Calculated properties

- ordered Zr0.5Ti0.5O2 (space group I41/a): SevenNet-0 (machine-learned potential) volume of the conventional unit cell (24 atoms) 264.8 Å³
- Sb2O3 (space group P-3m1): PET-MAD-S 1.6 (machine-learned potential) unit cell volume (Z = 1) 70.34 Å³
- Sn7Si2C3 (space group P3m1): DFT (PBEsol) unit cell volume 246.2 Å³, number of atoms in the cell 12
- Cd2SnPbSb4 (space group I-4): MACE-MPA-0 (machine-learned potential) cell volume V (16 atoms) 584.5 Å³
- Mo3GaC2 (space group P63/mmc): PET-OMAD-S (machine-learned potential) volume of the conventional unit cell (Z = 2) 144.6 Å³
- PbBPO5 (space group P3221): DFT (PBEsol) unit-cell volume 285.0 Å³, number of atoms in the cell 24
- Y2PN (space group P4/mmm): DFT (PBE) cell volume (4 atoms) 76.01 Å³
- C15 HoPt2: MS2 unit cell volume (Z = 8) 431.3 Å³
- YGa4AlN6 (space group Cm): DFT (r2SCAN) cell volume V (Z = 2) 291.6 Å³
- ordered Sn0.25Ge0.5625Si0.1875 (space group P3m1): DFT (r2SCAN) volume of the conventional unit cell 402.3 Å³, number of atoms in the cell 16
- CaTlTeI (space group R3m): DFT (LDA) cell volume (hexagonal axes, Z = 3) 411.3 Å³, volume per atom 34.28 Å³
- MgCd4Se3Te2 (space group R3m): B3LYP unit-cell volume (hexagonal axes) 970.4 Å³, number of formula units Z 3, volume per atom 32.35 Å³
- Pb2As2O7 (space group C2/m): hybrid DFT (HSE06) unit cell volume (Z = 2) 368.7 Å³, volume per atom 16.76 Å³
- alpha-KYbW2O8: PBE+D3 unit cell volume (48 atoms) 633.6 Å³, volume per atom 13.20 Å³
- rock-salt AgBr (space group Fm-3m): DFT (PBE) unit cell volume (Z = 4) 197.0 Å³, volume per atom 24.62 Å³
- NdInSb2 (space group C2221): r2SCAN+rVV10 unit-cell volume (Z = 4) 454.4 Å³, volume per atom 28.40 Å³